Simulation summary

Formula, Space group, Functional, Remark, Result
Zr3N2, Fddd, r²SCAN+rVV10, -, cell volume 1162 Å³; number of formula units Z 16
C6H16Cu2N2O12, P-1, rVV10, -, cell volume V (Z = 1) 349.5 Å³
NbTaMgBa3O9, No. 156, DFT (r2SCAN), -, unit cell volume (Z = 1) 205.7 Å³
Ge7Si3, R3m, DFT (PBEsol), -, "unit-cell volume (hexagonal axes, 30 atoms) 655.8 Å³"
ScSbSe2Te, No. 160, PET-MAD-S 1.6+D3(BJ) (machine-learned potential), -, conventional cell volume (hexagonal axes) 408.6 Å³; number of atoms in the cell 15; volume per atom 27.24 Å³
SrTa2Ir2, I4/mmm, DFT (r2SCAN), -, unit-cell volume 212.7 Å³; number of formula units Z 2; volume per atom 21.27 Å³
SnHgMg2Se4, No. 25, WC, -, unit-cell volume (Z = 1) 183.9 Å³
Al4C2Sn, No. 160, DFT (PBE), -, "volume of the unit cell (hexagonal axes, Z = 3) 331.2 Å³"
BiIrLaO6, No. 149, MACE-MPA-0 (machine-learned potential), -, cell volume V (9 atoms) 136.9 Å³; volume per atom 15.21 Å³
CrW5, No. 123, HISS, -, volume of the conventional unit cell 90.21 Å³; number of atoms in the cell 6
cubic dipotassium hexachlororhenate, -, SevenNet-l3i5 (machine-learned potential), not the ground state, volume of the conventional unit cell (36 atoms) 1032 Å³
CoFeSi4, No. 166, rev-vdW-DF2, -, unit cell volume (hexagonal axes) 232.4 Å³; number of atoms in the cell 18
hafnium metal (Hf), No. 229, PET-MAD-S 1.6 (machine-learned potential), -, volume of the unit cell 44.13 Å³; number of atoms in the cell 2
NiCo2Fe2, No. 160, DFT (r2SCAN), -, unit cell volume (hexagonal axes) 168.0 Å³; number of formula units Z 3; volume per atom 11.20 Å³
MoWCaO7, No. 28, DFT (r2SCAN), -, unit-cell volume (20 atoms) 318.2 Å³
delafossite CuAlO2, R-3m, DFT (PBEsol), -, cell volume (hexagonal axes) 118.9 Å³; number of atoms in the cell 12; volume per atom 9.905 Å³